DFT-PBEsol predicts that the (11-20) surface of ZrTa3Al2C2 [P3m1] (6.2 Å film) has a work function φ of 3.60 eV.